First-principles data

Task: estimate the PBE+D3(BJ) result for a sheet of SnO2 [P-3m1] (2 layers).
Answer: cleavage energy Ecl 0.34 J/m2

Task: estimate the PBE+D2 result for a two-dimensional structure of O1-NiO2 [#164] (N = 2 layers).
Answer: cleavage energy Ecl 0.38 J/m2

Q: What does PBE+D3(BJ) give for a two-dimensional structure of Janus SnSSe [#156] (N = 2 layers)?
A: The cleavage energy Ecl is 0.36 J/m2.

Task: estimate the rev-vdW-DF2 result for a sheet of BP [P63/mmc] (3 layers).
Answer: cleavage energy Ecl 0.39 J/m2

Q: What does PBE+D3(BJ) give for a sheet of SnPt2SSe5 [Cm] (2 layers)?
A: The cleavage energy Ecl is 0.52 J/m2.

Task: estimate the rVV10 result for a two-dimensional structure of NiPS4 [#12] (1 monolayer).
Answer: cleavage energy Ecl 0.38 J/m2

Task: estimate the r2SCAN result for a two-dimensional structure of InGaSe2 [#160] (1 monolayer) (remark: doubtful: it includes the strain energy of another functional's geometry).
Answer: cleavage energy Ecl 0.03 J/m2

Q: What does rev-vdW-DF2 give for a two-dimensional structure of r-BN [#160] (1 monolayer)?
A: The cleavage energy Ecl is 0.36 J/m2.